| Crystal | Space group | Functional | Result |
|---|---|---|---|
| Na₂PdN₄O₁₂ | P2₁/c, no. 14 | r2SCAN meta-GGA | field gradient Vzz (Na) 0.54 ×10²¹ V/m²; field gradient's asymmetry (Na) 0.58; quadrupole coupling size (Na) 1.35 MHz; highest NQR line (Na) 0.712 MHz |
| CaMg5Au6 | P2/m | r2SCAN meta-GGA | field gradient Vzz (Ca) 0.65 ×10²¹ V/m²; field gradient's asymmetry (Ca) 0.60; quadrupole coupling size (Ca) 0.638 MHz; highest NQR line (Ca) 0.132 MHz |
| FeBaF₅ | C2/c, no. 15 | r2SCAN+U | field gradient Vzz (Ba) 6.75 ×10²¹ V/m²; field gradient's asymmetry (Ba) 0.53; quadrupole coupling size (Ba) 38.5 MHz; highest NQR line (Ba) 20.2 MHz; field gradient Vzz (Fe) 6.86 ×10²¹ V/m²; field gradient's asymmetry (Fe) 0.19 |
| InNi₈Zr₃ | R3m, no. 160 | r2SCAN meta-GGA | field gradient Vzz (In) 1.08 ×10²¹ V/m²; field gradient's asymmetry (In) 0.00; quadrupole coupling size (In) 20.2 MHz; highest NQR line (In) 3.37 MHz |